| Formula | Symmetry | Method | Remark | Result |
|---|---|---|---|---|
| Cs<sub>3</sub>AuBr<sub>2</sub> | Immm, No. 71 | PBEsol | - | unit cell volume (Z = 2) 553.3 Å³ |
| ordered HfSe<sub>1.25</sub>S<sub>0.75</sub> | Pm, No. 6 | optB88-vdW | - | cell volume (12 atoms) 296.1 Å³; volume per atom 24.67 Å³ |
| cupric selenide | Cmcm, No. 63 | PBEsol | - | unit cell volume (Z = 12) 455.4 Å³ |
| SiC<sub>2</sub>P<sub>4</sub> | Pn-3m, No. 224 | r2SCAN | - | volume of the conventional unit cell 692.8 Å³; number of formula units Z 2 |
| Cs<sub>2</sub>NaIrCl<sub>6</sub> | Fm-3m, No. 225 | MACE-MPA-0+D3(BJ) (machine-learned potential) | - | cell volume 1096 Å³; number of atoms in the cell 40 |
| Li2IrGa | F-43m | PBEsol | - | unit cell volume 207.5 Å³; number of atoms in the cell 16; volume per atom 12.97 Å³ |
| Bi<sub>3</sub>ReO<sub>8</sub> | Ia-3, No. 206 | HSE06 | - | unit cell volume 1363 Å³; number of atoms in the cell 96 |
| VPd<sub>2</sub>Pt | P4/mmm, No. 123 | HISS | - | volume of the conventional unit cell 59.31 Å³; number of atoms in the cell 4 |
| Ti<sub>2</sub>VAl<sub>2</sub> | Amm2, No. 38 | r2SCAN | - | volume of the conventional unit cell (10 atoms) 156.2 Å³; volume per atom 15.62 Å³ |
| YRuVO<sub>6</sub> | P2/c, No. 13 | r2SCAN | - | unit cell volume 816.5 Å³; number of formula units Z 8 |
| PtAu | R-3m, No. 166 | LDA | - | cell volume V (hexagonal axes) 94.33 Å³; number of formula units Z 3 |
| MgPb<sub>2</sub>SnTe<sub>4</sub> | P2/m, No. 10 | PET-OMat-S (machine-learned potential) | - | volume of the unit cell 260.9 Å³; number of atoms in the cell 8 |
| YInAl<sub>2</sub>N<sub>4</sub> | Pmmm, No. 47 | PBEsol | - | unit cell volume 90.32 Å³; number of formula units Z 1; volume per atom 11.29 Å³ |
| Ba<sub>2</sub>Al<sub>7</sub>Sn | P-4m2, No. 115 | OFR2 | - | unit cell volume (10 atoms) 240.7 Å³ |
| Ga<sub>3</sub>PN<sub>2</sub> | P-1, No. 2 | r2SCAN | - | unit-cell volume 171.9 Å³; number of formula units Z 2 |
| niobium triselenide | Cmcm, No. 63 | rev-vdW-DF2 | - | unit cell volume (Z = 4) 343.0 Å³ |
| TiNi3-type ThPd<sub>3</sub> | P6<sub>3</sub>/mmc, No. 194 | r2SCAN | - | unit cell volume 296.2 Å³; number of atoms in the cell 16 |
| Zr<sub>6</sub>IrTeSe | P-62c, No. 190 | r2SCAN | - | unit cell volume 377.3 Å³; number of atoms in the cell 18 |
| TiMoS<sub>4</sub> | P-1, No. 2 | vdW-DF | - | cell volume V (6 atoms) 122.5 Å³; volume per atom 20.42 Å³ |
| Sb<sub>2</sub>O<sub>2</sub>(SeO<sub>3</sub>) | Aem2, No. 39 | r2SCAN+rVV10 | - | volume of the unit cell (Z = 8) 949.1 Å³; volume per atom 14.83 Å³ |
| Zn<sub>2</sub>Ge<sub>2</sub>P<sub>3</sub>Bi | C2, No. 5 | N12-SX | - | conventional cell volume (Z = 2) 354.1 Å³ |
| Ni<sub>3</sub>GaSi<sub>2</sub> | P6/mmm, No. 191 | r2SCAN | - | unit cell volume (Z = 1) 77.54 Å³; volume per atom 12.92 Å³ |
| Na<sub>3</sub>LuCl<sub>6</sub> | R3, No. 146 | PBEsol+SOC | - | volume of the unit cell (hexagonal axes, 30 atoms) 759.9 Å³ |
| Cs<sub>2</sub>RuBrCl<sub>5</sub> | I4mm, No. 107 | MACE-MPA-0 (machine-learned potential) | - | volume of the unit cell 619.3 Å³; number of atoms in the cell 18 |
| bct elemental tin | I4/mmm, No. 139 | GFN1-xTB (tight binding) | doubtful: it relaxed to a cell whose proportions differ from the given one's by over 8% | cell volume V 40.29 Å³; number of atoms in the cell 2 |
| Ba<sub>2</sub>MgBi<sub>3</sub> | Pnma, No. 62 | r2SCAN+rVV10 | - | unit cell volume 878.6 Å³; number of atoms in the cell 24 |
| MgAs2O6 | P-31m | r2SCAN+rVV10 | - | volume of the conventional unit cell (9 atoms) 88.74 Å³ |
| Mn<sub>2</sub>Ni<sub>2</sub>N | P4/mmm, No. 123 | r2SCAN | - | unit cell volume (Z = 1) 55.80 Å³ |
| B2 ruthenium monosilicide | - | r2SCAN | - | unit-cell volume (2 atoms) 24.82 Å³; volume per atom 12.41 Å³ |
| PbCdSn2Te4 | P2/m | PBEsol | - | unit cell volume 245.1 Å³; number of formula units Z 1; volume per atom 30.64 Å³ |
| Ba<sub>2</sub>Ag<sub>5</sub>BiSe<sub>5</sub>S | Cm, No. 8 | r2SCAN | - | unit cell volume 724.6 Å³; number of formula units Z 2; volume per atom 25.88 Å³ |
| In<sub>4</sub>AlP<sub>3</sub>SbAs | P1, No. 1 | PET-MAD-S 1.6 (machine-learned potential) | - | cell volume 267.5 Å³; number of formula units Z 1 |